First-principles data

Q: What does r2SCAN+rVV10 give for BiRuO5 (P1)?
A: The intralayer electron effective mass is 1.7 m_0, the n-type DOS effective mass is 5.5 m_0, the 300 K effective density of conduction-band states NC is 3.2e+20 per cm³, the energy offset of the next same-spin conduction band is 0.03 eV, the effective hole mass is 5.6 m_0 and the in-plane hole effective mass is 3.7 m_0.

Q: What does r²SCAN give for Pt₂Ni₅Fe (Pbam)?
A: The total magnetic moment per atom is 0.98 μB/atom.

Q: What does r²SCAN give for Pt₂Rh₅W (I4/mmm)?
A: The ΔEf is -0.21 eV atom⁻¹.

Task: estimate the r²SCAN result for AuAgScCa (P4mm).
Answer: main component Vzz of the EFG tensor at Ca -1.94 ×10²¹ V/m², asymmetry parameter of the electric field gradient at Ca 0.00, magnitude of the Ca quadrupole coupling constant 1.91 MHz, highest NQR transition frequency for Ca 0.410 MHz, main component Vzz of the EFG tensor at Sc 1.04 ×10²¹ V/m² and asymmetry parameter of the electric field gradient at Sc 0.00

Q: What does r²SCAN give for YF₃ (P6₃/mmc)?
A: The n-type DOS effective mass is 6.1 m_0, the 300 K effective density of conduction-band states NC is 3.7e+20 per cm³, the energy difference between the first and second conduction bands is 0.00 eV, the effective hole mass is 2.7 m_0, the hole DOS mass mdh is 4.1 m_0 and the effective density of states for holes at room temperature is 2.1e+20 per cm³.

Task: estimate the the study of adsorption in HSE06 (starting from r2SCAN's structures) result for BiRh₂Li(110) surface (Fm3̄m).
Answer: HSE06-calculated hydrogen adsorption energy ΔE_H -0.99 eV, HSE06 adsorption energy of CO -2.336 eV and ΔE_ads(H) − ΔE_ads(CO) (HSE06) 1.35 eV

Task: estimate the r2SCAN+U result for ZrCr₂Sr₃O₉ (C2).
Answer: TN 90 K, T_ord (mean field) 168 K, Curie–Weiss θ 2.6 K, energy width of the spin-wave spectrum 74 meV, maximum magnon velocity 14 km s⁻¹ and velocity of the slowest spin waves 5.4 km s⁻¹

Task: estimate the MVS result for GaLi₂LuS₄ (I4̄).
Answer: directionally averaged hole effective mass (harmonic mean) 2.981 m_0

Task: estimate the rVV10 result for Sn₇Ge₃PbSi (P3m1) (remark: doubtful: it includes the strain energy of another functional's geometry).
Answer: mixing energy relative to Sn₇Ge₃Si₂ and Sn₇Ge₃Pb₂ in the P3m1 structure 7.383 meV per atom

Q: What does GGA-PBEsol give for Al₅Mo (Amm2)?
A: The lowest optical phonon frequency at Γ (imaginary shown as negative) is 129.3 cm-1.

Task: estimate the r²SCAN result for Zr₂NaN₃(0001) surface (P6₃/mmc) (remark: may be polar).
Answer: surface energy γ 1.94 J m⁻²

Task: estimate the r²SCAN result for GaCr₄V (C2/m).
Answer: unscreened plasma frequency 2.82 eV, √⟨v_F²⟩ 3.07 ×10⁵ m/s, bulk resistivity × electron mean free path 22.1 ×10⁻¹⁶ Ω m², minimum plasma frequency 1.59 eV, maximum Drude plasma frequency 3.83 eV and ρ0λ along the best axis 13.3 ×10⁻¹⁶ Ω m²

Q: What does r2SCAN+rVV10 give for NpAgNaBr₆ (P3̄1c)?
A: The atomic volume is 30.3 Å3/atom.

Task: estimate the GGA-PBEsol result for ordered Sn₀.₅Si₃.₅C (Cm) ((001) plane strained biaxially by -1.6%).
Answer: density of states within about 0.2 eV of the Fermi energy 0.090 states/eV per atom, E_strained − E_unstrained 6.056 meV per atom and mean in-plane stress (negative in compression) -3.516 GPa

Q: What does r2SCAN+rVV10 give for ThAg₂Na₂Se₄ (C2/m)?
A: The electron effective mass along b is 0.31 m_0, the electron effective mass at 6° from [101̄] is 0.44 m_0 and the electron effective mass at 27° from the normal to the ab plane is 0.82 m_0.

Task: estimate the r²SCAN result for Zn₂Cu₈Ti (C2/m).
Answer: ΔEf -0.06 eV atom⁻¹